DFT results

[r2SCAN] Cu3Ti(PO4)4 (Pm): atomic volume = 12.3 Å^3/atom
[r2SCAN] monoclinic RhGaSn3 (#12): atomic volume = 22.2 Å^3/atom
[r2SCAN+U+rVV10] triclinic KMgCo2Cl8 (#2): atomic volume = 24.1 Å^3/atom
[HSE06] tetragonal Li2MgTiS4 (#82): atomic volume = 21.4 Å^3/atom